According to DFT-r2SCAN, NiIrO4 in I41md has a J_s of 0.20 T and a spin polarization P at the Fermi energy of 19 %.